First-principles data

DFT (r2SCAN) gives Lu2SiI2 in R-3m a magnetic moment of 0.00 μB per formula unit.
DFT (r2SCAN) predicts that CsLaO2 in P63/mmc has a magnetic moment of 0.00 μB per formula unit.
DFT (r2SCAN) gives α-SrCr2O4 a magnetic moment of 0.00 μB per formula unit.
DFT (r2SCAN) predicts that PbZn2O4 in Cmmm has a magnetic moment of 0.00 μB per formula unit.
r²SCAN+rVV10 gives Ca3SnH2 in Cmcm a magnetic moment of 0.00 μB per formula unit.
DFT (r2SCAN) predicts that VPd5Si in P4/mmm (remark: another spin order may be lower) has a magnetic moment of 1.64 μB per formula unit.
revTPSS gives KTa8C8 in I4/mmm a magnetic moment of 0.00 μB per formula unit.
r²SCAN+rVV10 gives NaBiGeTe3 in P3m1 a magnetic moment of 0.00 μB per formula unit.
DFT (r2SCAN) predicts that MnFe2PtNi12 in R-3m (remark: another spin order may be lower) has a magnetic moment of 18.89 μB per formula unit.
r²SCAN+rVV10 gives NaLi13Cu7Sn7 in R3m a magnetic moment of 0.00 μB per formula unit.
AM05 predicts that iron platinum (FePt) in Amm2 (remark: another spin order may be lower) has a magnetic moment of 3.28 μB per formula unit.
r²SCAN+rVV10 predicts that S3O8 in Cm has a magnetic moment of 0.00 μB per formula unit.